Simulation summary

Crystal; Space group; Method; Result
Zr12In2BiSb; Fm-3; PBEsol; "volume of the conventional unit cell 1397 Å³; number of formula units Z 4"
Nb1 Te2; P63/mmc; r2SCAN+rVV10; "volume of the conventional unit cell 160.5 Å³; number of atoms in the cell 6"